| Crystal | Symmetry | Method | Result |
|---|---|---|---|
| BaPr2PtO5 | P4/mbm, No. 127 | r2SCAN | cell volume 278.5 Å³; number of atoms in the cell 18 |
| MgMn4O5 | I-4m2, No. 119 | PBE | cell volume (Z = 2) 252.0 Å³; volume per atom 12.60 Å³ |
| MoCu2 | I4/mmm, No. 139 | r²SCAN+D3(BJ) | cell volume (6 atoms) 75.68 Å³ |
| TaTeSe3 | Ama2 | r2SCAN | cell volume (Z = 4) 496.0 Å³ |
| Mg2HgS2Se | P3m1, No. 156 | LDA | cell volume (6 atoms) 143.1 Å³ |
| LuLiO2 | P63/mmc | optB88-vdW+U | cell volume 115.2 Å³; number of formula units Z 2; volume per atom 14.40 Å³ |
| YRu2Ga2B | P4/mmm, No. 123 | SevenNet-l3i5 (machine-learned potential) | cell volume 95.16 Å³; number of formula units Z 1 |
| BaGeO3 (barium germanate) | P6_3/mmc, No. 194 | PBE | cell volume (10 atoms) 148.0 Å³; volume per atom 14.80 Å³ |